| Compound | Symmetry | Method | Result |
|---|---|---|---|
| ZnTiSiO5 | Cc, monoclinic | r²SCAN | switching energy barrier ΔE (upper limit) 21.9 meV/atom; potential-well depth of the polar phase (upper limit) 10.0 meV/atom; energy difference ΔE (non-polar reference minus polar structure) 13.4 meV/atom |
| tellurium dioxide (TeO2) | Ima2, orthorhombic | r²SCAN | switching energy barrier ΔE (upper limit) 198 meV/atom; potential-well depth of the polar phase (upper limit) 79.9 meV/atom; energy difference ΔE (non-polar reference minus polar structure) 198 meV/atom |
| lanthanum yttrium oxide (LaYO3) | C2, monoclinic | r²SCAN | switching energy barrier ΔE (upper limit) 151 meV/atom; potential-well depth of the polar phase (upper limit) 134 meV/atom; upper bound on the theoretical polarization switching field 3078 MV/cm; energy difference ΔE (non-polar reference minus polar structure) 134 meV/atom |
| LiGaAs2O7 | C2, monoclinic | r²SCAN | switching energy barrier ΔE (upper limit) 719 meV/atom; upper bound on the theoretical polarization switching field 407 MV/cm; energy difference ΔE (non-polar reference minus polar structure) 498 meV/atom |